Computed values

crystal	symmetry	theory	cell volume per atom [A^3/atom]
In2Cu2TeS3	C2, #5	DFT-LDA	22.0